{"formula": "CSi3", "sg": "#59", "xc": "GFN1-xTB (tight binding)", "volume of the unit cell (Z = 2) [Å³]": 128.5}
{"formula": "W", "sg": "#223", "xc": "GFN1-xTB (tight binding)", "unit-cell volume [Å³]": 141.7, "number of atoms in the cell": 8}
{"formula": "HfZrSe4", "sg": "R-3m", "xc": "PET-OMat-S (machine-learned potential)", "volume of the unit cell (hexagonal axes, 18 atoms) [Å³]": 400.8, "volume per atom [Å³]": 22.27}
{"formula": "Ti3Pd2", "sg": "P4/mmm", "xc": "MACE-MPA-0 (machine-learned potential)", "volume of the unit cell (10 atoms) [Å³]": 159.7}
{"formula": "AlGa4NAs4", "sg": "#160", "xc": "HSE06", "conventional cell volume (hexagonal axes) [Å³]": 608.1, "number of formula units Z": 3, "volume per atom [Å³]": 20.27}
{"formula": "tetragonal WO3", "sg": "#129", "xc": "PET-OMAD-S (machine-learned potential)", "volume of the conventional unit cell (Z = 2) [Å³]": 111.3, "volume per atom [Å³]": 13.91}
{"formula": "WMnMoAl", "sg": "#216", "xc": "HSE06", "volume of the conventional unit cell [Å³]": 243.6, "number of formula units Z": 4}
{"formula": "Ge3Si", "sg": "#160", "xc": "GFN1-xTB (tight binding)", "unit cell volume (hexagonal axes) [Å³]": 284.9, "number of formula units Z": 3}
{"formula": "GaBP2", "sg": "#115", "xc": "PET-OMat-S (machine-learned potential)", "volume of the conventional unit cell (4 atoms) [Å³]": 63.67, "volume per atom [Å³]": 15.92}
{"formula": "Sn4ZnSe5", "sg": "#139", "xc": "PET-OMAD-S (machine-learned potential)", "cell volume [Å³]": 500.7, "number of atoms in the cell": 20}
{"formula": "Tc2GaC", "sg": "#194", "xc": "r2SCAN", "volume of the conventional unit cell [Å³]": 100.3, "number of atoms in the cell": 8}
{"formula": "SnGe", "sg": "I-4m2", "xc": "MACE-MPA-0 (machine-learned potential)", "unit-cell volume [Å³]": 94.80, "number of formula units Z": 2, "volume per atom [Å³]": 23.70}
{"formula": "CaY3Se4", "sg": "#139", "xc": "r2SCAN", "unit cell volume (16 atoms) [Å³]": 387.7}
{"formula": "Cs2Pd2Pt", "sg": "#156", "xc": "r2SCAN", "cell volume V (Z = 1) [Å³]": 206.8}
{"formula": "In2AlAs3", "sg": "#156", "xc": "r2SCAN", "unit cell volume (6 atoms) [Å³]": 159.1}
{"formula": "Sc4CoCu3", "sg": "#123", "xc": "vdW-DF2", "unit-cell volume (Z = 1) [Å³]": 141.3, "volume per atom [Å³]": 17.67}